| Crystal | Symmetry | Case | Method | Electron mobility calculated with full electron–phonon matrix elements [cm²/(V s)] |
|---|---|---|---|---|
| Si3P4 | I-42m | carriers: electrons | full matrix elements in PBEsol, on HSE06's bands | 240 |